Simulation summary

We ran r2SCAN + spin-orbit coupling on Na2LiCrBr6 (R3, rhombohedral) and found that its orbital moments (spins along c, Cr) is 0.013 μB and its orbital moments (spins along a, Cr) is 0.013 μB.
We ran r2SCAN + spin-orbit coupling on Mg14FeSn (P-6m2, hexagonal) and found that its orbital moments (spins along c, Fe) is 0.110 μB and its orbital moments (spins along a, Fe) is 0.071 μB.
When Co2Zn3Si (Fd-3m, cubic) is calculated with r2SCAN + spin-orbit coupling, the orbital moments (spins along a, Co) is 0.020 μB.
We ran r2SCAN + spin-orbit coupling on MgCrRh4In2 (P4/mmm, tetragonal) and found that its orbital moments (spins along c, Rh) is 0.011 μB and its orbital moments (spins along a, Rh) is 0.006 μB.